First-principles data

| crystal | space group | theory | result |
|---|---|---|---|
| SnS | I41/amd | r2SCAN+rVV10 | lowest optical phonon frequency ω_opt(Γ) -82 cm⁻¹; frequency of the highest optical mode at the Γ point (LO–TO splitting included) 297 cm⁻¹ |
| HP-Bi2O3 | P31c | r2SCAN+rVV10 | lowest optical phonon frequency ω_opt(Γ) 34 cm⁻¹; frequency of the highest optical mode at the Γ point (LO–TO splitting included) 616 cm⁻¹ |
| NaBeP | P63/mmc | r2SCAN+rVV10 | lowest optical phonon frequency ω_opt(Γ) 108 cm⁻¹; frequency of the highest optical mode at the Γ point (LO–TO splitting included) 709 cm⁻¹ |
| SrCu₂P₄ | I4/mmm, No. 139 | PBE | lowest optical phonon frequency ω_opt(Γ) 59 cm⁻¹; highest zone-centre vibrational wavenumber excluding the longitudinal-optical (LO) shift 471 cm⁻¹; frequency of Sr vibrating in phase with its periodic images 69 cm⁻¹ |
| LiSrAs | P63/mmc | r2SCAN+rVV10 | lowest optical phonon frequency ω_opt(Γ) 93 cm⁻¹; frequency of the highest optical mode at the Γ point (LO–TO splitting included) 413 cm⁻¹ |
| CaPtH₂ | P4/mmm, No. 123 | r²SCAN | lowest optical phonon frequency ω_opt(Γ) 148 cm⁻¹; highest zone-centre vibrational wavenumber excluding the longitudinal-optical (LO) shift 1120 cm⁻¹ |
| Tl₂Hg₃SeS₃ | Cc, No. 9 | r2SCAN+rVV10 | lowest optical phonon frequency ω_opt(Γ) 20 cm⁻¹; frequency of the highest optical mode at the Γ point (LO–TO splitting included) 349 cm⁻¹ |
| BaMgS₂ | Cmc2₁, No. 36 | r2SCAN+rVV10 | lowest optical phonon frequency ω_opt(Γ) 54 cm⁻¹; frequency of the highest optical mode at the Γ point (LO–TO splitting included) 444 cm⁻¹; mean polar phonon frequency 73 cm⁻¹ |
| KSeCN | P21/c | r2SCAN+rVV10 | lowest optical phonon frequency ω_opt(Γ) 38 cm⁻¹; frequency of the highest optical mode at the Γ point (LO–TO splitting included) 2116 cm⁻¹ |
| rubidium tribromide | Cmcm, No. 63 | r2SCAN+rVV10 | lowest optical phonon frequency ω_opt(Γ) -38 cm⁻¹; frequency of the highest optical mode at the Γ point (LO–TO splitting included) 228 cm⁻¹ |
| AgBi₂Se₃Cl | P2₁/m, No. 11 | r2SCAN+rVV10 | lowest optical phonon frequency ω_opt(Γ) 24 cm⁻¹; frequency of the highest optical mode at the Γ point (LO–TO splitting included) 197 cm⁻¹ |
| KBaP | Pnma, No. 62 | r2SCAN+rVV10 | lowest optical phonon frequency ω_opt(Γ) 52 cm⁻¹; frequency of the highest optical mode at the Γ point (LO–TO splitting included) 247 cm⁻¹; mean polar phonon frequency 178 cm⁻¹ |
| scandium oxyfluoride | Pmmn, No. 59 | r2SCAN+D4 | lowest optical phonon frequency ω_opt(Γ) -69 cm⁻¹; frequency of the highest optical mode at the Γ point (LO–TO splitting included) 768 cm⁻¹ |
| Tl₂Se₂S | Cmc2₁, No. 36 | r2SCAN+rVV10 | lowest optical phonon frequency ω_opt(Γ) -27 cm⁻¹; frequency of the highest optical mode at the Γ point (LO–TO splitting included) 345 cm⁻¹ |
| lead(II) ferrocyanide | P-3, No. 147 | r2SCAN+rVV10 | lowest optical phonon frequency ω_opt(Γ) 67 cm⁻¹; frequency of the highest optical mode at the Γ point (LO–TO splitting included) 2166 cm⁻¹ |
| indium oxybromide | Pmmn, No. 59 | r2SCAN+rVV10 | lowest optical phonon frequency ω_opt(Γ) 50 cm⁻¹; frequency of the highest optical mode at the Γ point (LO–TO splitting included) 631 cm⁻¹ |
| Li₂Si₆O₁₃ | Aem2, No. 39 | r2SCAN+rVV10 | lowest optical phonon frequency ω_opt(Γ) 66 cm⁻¹; frequency of the highest optical mode at the Γ point (LO–TO splitting included) 1245 cm⁻¹ |
| K₂Na(BF₄)₃ | P2₁3, No. 198 | r2SCAN+rVV10 | lowest optical phonon frequency ω_opt(Γ) -32 cm⁻¹; frequency of the highest optical mode at the Γ point (LO–TO splitting included) 1157 cm⁻¹ |
| Cs₃PtC₂ | P-31m, No. 162 | PBEsol | lowest optical phonon frequency ω_opt(Γ) 11 cm⁻¹; highest zone-centre vibrational wavenumber excluding the longitudinal-optical (LO) shift 1755 cm⁻¹; root-mean-square vibrational frequency 467 cm⁻¹ |
| lithium chlorite | C2/m, No. 12 | r2SCAN+rVV10 | lowest optical phonon frequency ω_opt(Γ) 88 cm⁻¹; frequency of the highest optical mode at the Γ point (LO–TO splitting included) 946 cm⁻¹ |
| LuYCl₃ | C2/m, No. 12 | r2SCAN+rVV10 | lowest optical phonon frequency ω_opt(Γ) 71 cm⁻¹; frequency of the highest optical mode at the Γ point (LO–TO splitting included) 272 cm⁻¹ |
| CsCuBr₂ | I-4m2, No. 119 | r2SCAN+rVV10 | lowest optical phonon frequency ω_opt(Γ) 61 cm⁻¹; frequency of the highest optical mode at the Γ point (LO–TO splitting included) 173 cm⁻¹ |
| Li2NiN | P6/mmm | PBEsol | lowest optical phonon frequency ω_opt(Γ) -209 cm⁻¹; highest zone-centre vibrational wavenumber excluding the longitudinal-optical (LO) shift 984 cm⁻¹ |
| Cs₂RbYCl₆ | Fm-3m, No. 225 | r2SCAN+rVV10 | lowest optical phonon frequency ω_opt(Γ) -51 cm⁻¹; frequency of the highest optical mode at the Γ point (LO–TO splitting included) 313 cm⁻¹ |